First-principles data

SrLa2HfO6 (R3), at 300 K by r²SCAN => cubic forces at classical thermal displacements percent of harmonic 15, four phonon percent of heat carrying phonons scattering 4, tunnelling percent of conductivity 7
monoclinic RbLa2Ti2TaO10 (P21/c, monoclinic) by r²SCAN => density 5.77 g/cm³, energy above competing phases 26 meV/atom, cohesive energy 6.77 eV/atom
SrZn(SeO4)2 (R-3) by r²SCAN => volume 12.8 Å³/atom
trigonal Al2WSi2O3N4 (P3m1, trigonal) by r²SCAN => magnetic moment 0.00 μB/atom
tetragonal silver indium diselenide, -0.5% equibiaxial strain in (110) by PBE0 => theoretical band gap 1.57 eV [measured: unstrained AgInSe2 (I-42d): band gap = 1.18 eV]
orthorhombic PbAl2S4 (Cccm, orthorhombic) by r²SCAN => electron density of states mass 1.3 m_e, effective density of conduction states at 300 K 3.7e+19 per cm³, distance to the next conduction band 0.25 eV, hole mass 1.1 m_e, hole density of states mass 2.0 m_e, effective density of valence states at 300 K 7.2e+19 per cm³
K3Tl3NiF8 (R-3m) by r²SCAN+U => formation energy -2.37 eV/atom
tetragonal Ba2SrIn2O6(101) (I4/mmm, tetragonal) by r²SCAN => surface energy 0.85 J/m2
La8Sn2Ge (C2/m) by r²SCAN => electrons per atom (filled shells, Sn 5p) 2.8, band centre from the Fermi level (filled shells, Sn 5p) -2.00 eV, electrons per atom (filled shells, Ge 4s) 1.3, band centre from the Fermi level (filled shells, Ge 4s) -8.18 eV, electrons per atom (filled shells, Ge 4p) 2.8, band centre from the Fermi level (filled shells, Ge 4p) -2.11 eV
triclinic Nb2AgO6 (P-1, triclinic) by GGA-PBEsol (remark: doubtful: a missing or small moment may come from starting with too little spin, or none) => density of states within about 0.2 eV of the Fermi level 0.286 states/eV per atom
Zn2Sn2As3N (C2), Al on Zn's site by r²SCAN with HSE06 band edges (remark: further charges may be stable) => transition level above valence band (+1/0) 0.28 eV, transition level below conduction band (+1/0) 0.00 eV
hexagonal manganese(II) telluride (P63mc, hexagonal), with the lattice vectors of CdTe by PET-OMat-S (machine-learned potential) => lowest optical phonon at the zone centre (negative if imaginary) 38.73 cm⁻¹